Computed values

SevenNet-l3i5 (machine-learned potential) gives hexagonal LaRu<sub>2</sub>Zn<sub>3</sub> [P6/mmm] a cell volume (Z = 1) of 105.7 Å³ and a volume per atom of 17.61 Å³.
r2SCAN gives monoclinic AgCuF<sub>3</sub> [C2/m] a cell volume (Z = 4) of 257.0 Å³ and a volume per atom of 12.85 Å³.
MACE-MPA-0 (machine-learned potential) predicts that rhombohedral LaYSc<sub>2</sub>O<sub>6</sub> [R3] has a cell volume (hexagonal axes, 30 atoms) of 445.1 Å³.
rVV10 predicts that triclinic C<sub>10</sub>H<sub>8</sub>Br<sub>2</sub>F<sub>2</sub>Sb<sub>2</sub>Pt [P-1] has a cell volume of 340.6 Å³ and a number of atoms in the cell of 25.